Simulation summary

Q: What does DFT (r2SCAN) give for InGa5Bi6 [P3m1]?
A: The unit-cell edge length a is 4.551 Å, the c-axis lattice parameter is 22.17 Å, the density is 7.171 g/cm³, the mean nearest-neighbour distance is 2.762 Å, the minimum first-shell coordination distance d_min of Bi is 2.745 Å and the longest center-to-vertex distance in the Bi coordination polyhedron is 2.913 Å.

Q: What does hybrid DFT (HSE06) give for the O(i)-O(i) associate in 4H-silicon carbide (remark: O_i–O_i(+2) can rearrange into a lower defect)?
A: The E_bind for O(i)• + O(i)• → (O(i)–O(i))•• (isolated defects minus complex) is 1.46 eV.

Q: What does DFT (r2SCAN) give for CrHfGe [#189]?
A: The volume scaling exponent of the magnetic moment is 1.71 and the incompressibility K is 133 GPa.

Task: estimate the DD-RSH-CAM result for the O(F) defect in orthorhombic yttrium trifluoride (site 4c at 0.48 0.25 0.91).
Answer: zero-phonon transition energy for hole capture by the q = -1 defect 7.01 eV, Franck-Condon shift d_FC for capture of a hole by a center of charge -1 2.25 eV, mean phonon energy ħω for hole capture at q = -1 43 meV, HR factor S, lower limit (h⁺ capture, charge state -1) 52.5, classical barrier for nonradiative hole capture in charge state -1 2.51 eV and peak photon energy emitted if hole capture by the -1 charge state is radiative 4.75 eV

Q: What does hybrid DFT (HSE06) give for the V(Zr)-F(O) associate in monoclinic zirconium oxide [#14] (remark: F_O–v_Zr can rearrange into a lower defect; shallow levels aren't counted)?
A: The minimum stable defect charge q is -3 e.

Q: What does DFT (r2SCAN) give for the (311) surface of terbium mononitride [#225] (half a plane of Tb termination above N, from the bulk band edges) (remark: 4f levels left out)?
A: The E_vac − E_VBM is 2.45 eV.

Q: What does DFT (r2SCAN) give for X1-holmium monosilicate?
A: The B_0 is 154 GPa.

Q: What does r2SCAN+rVV10 give for C6H8Ag5N3O11S2 [#12]?
A: The V_zz at the S nucleus is -2.14 ×10²¹ V/m², the η of the EFG at S is 0.71, the absolute value of the nuclear quadrupole coupling constant of sulfur is 3.60 MHz and the highest NQR transition frequency for S is 1.94 MHz.